{"formula": "Te7S2", "sg": "C2", "case": "temperature: 300", "xc": "Boltzmann equation in r2SCAN+rVV10", "mean lattice thermal conductivity at 300 K by the Boltzmann equation in r2SCAN [W/(m K)]": 1.10, "lattice thermal conductivity in its worst direction at 300 K by the Boltzmann equation in r2SCAN [W/(m K)]": 0.82, "ratio of the best direction's lattice thermal conductivity to the worst's at 300 K by the Boltzmann equation in r2SCAN": 1.80, "mean width of the phonons, as a share of their frequency, at 300 K by the Boltzmann equation in r2SCAN [%]": 2.47, "share of the lattice thermal conductivity that is tunnelling between modes at 300 K by the Boltzmann equation in r2SCAN [%]": 7.59}
{"formula": "Ru2ZrSi", "sg": "Fm-3m", "case": "temperature: 300", "xc": "Boltzmann equation in r2SCAN", "mean lattice thermal conductivity at 300 K by the Boltzmann equation in r2SCAN [W/(m K)]": 16.25, "lattice thermal conductivity in its worst direction at 300 K by the Boltzmann equation in r2SCAN [W/(m K)]": 16.25, "ratio of the best direction's lattice thermal conductivity to the worst's at 300 K by the Boltzmann equation in r2SCAN": 1.00, "mean width of the phonons, as a share of their frequency, at 300 K by the Boltzmann equation in r2SCAN [%]": 0.60, "share of the lattice thermal conductivity that is tunnelling between modes at 300 K by the Boltzmann equation in r2SCAN [%]": 1.00}
{"formula": "KNaAl2Sb8", "sg": "Pmn2_1", "case": "temperature: 300", "xc": "Boltzmann equation in r2SCAN+rVV10", "mean lattice thermal conductivity at 300 K by the Boltzmann equation in r2SCAN [W/(m K)]": 0.88, "lattice thermal conductivity in its worst direction at 300 K by the Boltzmann equation in r2SCAN [W/(m K)]": 0.44, "ratio of the best direction's lattice thermal conductivity to the worst's at 300 K by the Boltzmann equation in r2SCAN": 3.89, "mean width of the phonons, as a share of their frequency, at 300 K by the Boltzmann equation in r2SCAN [%]": 2.91, "share of the lattice thermal conductivity that is tunnelling between modes at 300 K by the Boltzmann equation in r2SCAN [%]": 11.35}
{"formula": "scandium aluminate", "sg": "Pnma", "case": "temperature: 300, grain: 20", "xc": "Boltzmann equation in r2SCAN", "mean lattice thermal conductivity at 300 K by the Boltzmann equation in r2SCAN [W/(m K)]": 22.80, "lattice thermal conductivity in its worst direction at 300 K by the Boltzmann equation in r2SCAN [W/(m K)]": 12.78, "ratio of the best direction's lattice thermal conductivity to the worst's at 300 K by the Boltzmann equation in r2SCAN": 2.72, "mean width of the phonons, as a share of their frequency, at 300 K by the Boltzmann equation in r2SCAN [%]": 0.90, "share of the lattice thermal conductivity that is tunnelling between modes at 300 K by the Boltzmann equation in r2SCAN [%]": 2.00, "mean lattice thermal conductivity in r2SCAN at 300 K in grains of 20 nm [W/(m K)]": 7.6}
{"formula": "ZnGa2GeN4", "sg": "Cmc2_1", "case": "temperature: 300", "xc": "Boltzmann equation in r2SCAN", "mean lattice thermal conductivity at 300 K by the Boltzmann equation in r2SCAN [W/(m K)]": 91.44, "lattice thermal conductivity in r2SCAN at 300 K in the worst direction [W/(m K)]": 83.4, "ratio of the best direction's lattice thermal conductivity to the worst's at 300 K by the Boltzmann equation in r2SCAN": 1.22, "mean width of the phonons, as a share of their frequency, at 300 K by the Boltzmann equation in r2SCAN [%]": 0.35, "share of the lattice thermal conductivity that is tunnelling between modes at 300 K by the Boltzmann equation in r2SCAN [%]": 0.35}